Simulation summary

PBEsol+DMFT at 600 K with a fixed double counting, paramagnetic run on YMnAl4 (F-43m), double counting: fixed, bands: pbesol, kelvin: 600 finished: PM-state E_gap (DMFT) = 0.0 eV, largest long-lived local moment along one axis in paramagnetic DMFT = 3.56 Bohr magnetons, maximum instantaneous local moment along a single axis (DMFT) = 3.71 Bohr magnetons
r²SCAN run on GdSnC (P4/nmm) finished: magnetic moment = 2.26 Bohr magnetons per atom
r²SCAN run on wurtzite-derived Mg2PN3 finished: Frohlich constant for electrons = 1.11, binding energy of the electron polaron = 104 meV, effective mass of the electron polaron = 0.49 m_0, Frohlich coupling strength for holes = 2.10, hole polaron binding energy = 200 meV, h⁺ polaron eff. mass = 2.2 m_0
r²SCAN run on La4IrGe2 (C2/m) finished: E_form = -0.84 eV/atom
PET-MAD-S 1.6 (machine-learned potential) run on Cd3AlGa2Bi3Te3 (Cm), Cm order with 56% unlike pairs finished: relative energy vs. the Cm ordering with 67% heteroatomic pairs = -0.257 meV per atom
MACE-MPA-0 (machine-learned potential) run on ordered Y2Si2.5Ge0.5 (C2/m, #12), [001] axis strained uniaxially by +0.5% finished: elastic strain energy = 0.179 meV per atom, uniaxial stress σ (positive in tension) = 0.558 GPa
r²SCAN run on Sc8AsP3Se4 (R-3m) finished: volume per atom = 19.9 Å³ per atom
r²SCAN with HSE06 band edges run on Sr2InTaO6 (C2/m, #12), V_Sr defect (remark: further charges may be stable) finished: zero-phonon line energy E_ZPL for capture of an electron by the defect with charge -1 = 4.59 eV, d_FC (electron capture, initial charge state -1) = 1.33 eV, average phonon energy for electron capture in charge state -1 = 48 meV, Huang–Rhys factor S (lower bound, electron capture, q = -1) = 27.5, classical barrier for nonradiative electron capture in the -1 charge state = 2.00 eV, emission peak energy for radiative electron capture in charge state -1 = 3.26 eV
r²SCAN with HSE06 band edges run on dolomite-type BaTi(BO3)2, Sm_Ba defect, under the most favorable growth conditions for the defect (remark: further charges may be stable; The perfect crystal gains by a distortion that a defect or a carrier set off in another calculation, so it is probably unstable at 0 K, and these numbers are for the undistorted form) finished: E_f(q = +1, E_F = E_VBM) = -2.35 eV
r²SCAN run on Zr2FeIr3 (R-3m) finished: elastic tensor component C11 = 396 GPa, elastic tensor component C12 = 129 GPa, elastic tensor component C13 = 150 GPa, elastic tensor component C33 = 404 GPa, elastic tensor component C44 = 81.8 GPa, elastic tensor component C14 = 10.3 GPa
r²SCAN run on VNi2Ru (P4/mmm, #123) finished: ⟨μ_spin(V)⟩ including induced moments = 0.70 Bohr magnetons
r²SCAN+rVV10 run on Ba2GeTeSe5 (Cmc2_1, #36) finished: E_form = -1.17 eV/atom
AM05 run on PbS2 (Pnnm, #58) finished: volume per atom = 27.8 Å³ per atom
r²SCAN run on Mg3Zr2Pt2 (R-3m, #166) finished: resistivity–mean free path product along the worst axis = 32.1 ×10⁻¹⁶ Ω m²
r²SCAN shifted to the HSE06 gap run on CsMoO2(PO4) (Fddd, #70) finished: E_onset (direct absorption, α = 1/μm) = 4.38 eV, calculated E_onset − E_g = 0.07 eV, E_onset (direct absorption, α = 10/μm) = 4.64 eV, direct contribution to the absorption coefficient at 589 nm = 0.00 per μm, ideal solar cell efficiency for a 0.5 μm thick absorber with direct absorption only = 0.0 %
r²SCAN+rVV10 run on KGaCl4 (Pnna, #52) finished: constant-volume specific heat capacity at 298 K = 0.556 J/g·K
r²SCAN+rVV10 run on fcc Cu (111)/fcc Co (111) interface finished: separation work = 4.19 J m-2, minimum interfacial distance = 2.53 Å, contact potential difference (CPD) = -0.190 eV
r²SCAN run on NiInSn3 (C2/m, #12) finished: elastic tensor component C46 = -3.3 GPa
strained cells' stresses (r²SCAN+rVV10) run on CaPb4Se5 (R-3m, #166) finished: longitudinal modulus used as AMSET input = 95 GPa
r²SCAN+U run on Cu7V6O19 (P-1) finished: magnetic moment = 0.00 Bohr magnetons per atom
r²SCAN run on Hf2SnC MAX phase (P6_3/mmc, #194), (10-10) surface plane finished: surface energy = 1.67 J m-2
r²SCAN+rVV10 run on single-layer phosphorene supported on Sn (101) finished: unrelaxed W_sep = 0.444 J m-2, interface distance d = 3.10 Å, contact work function = 4.178 eV, vacuum level shift on adding the 2D layer = 0.281 eV
r²SCAN run on Cd3In3P3Se2S (Cm, #8), 1 GPa finished: lowest optical phonon frequency at Γ (imaginary shown as negative) = 42.94 1/cm
r²SCAN run on Zr2CoSn2 (C2/m, #12) finished: plasma frequency = 1.93 eV, r.m.s. Fermi speed = 2.87 ×10⁵ m/s, product of resistivity and mean free path = 41.0 ×10⁻¹⁶ Ω m², ħω_p,min = 1.61 eV, highest plasma frequency ω_p in any direction = 2.22 eV, product of bulk resistivity and mean free path (ρ_0λ) along the optimal axis = 32.0 ×10⁻¹⁶ Ω m²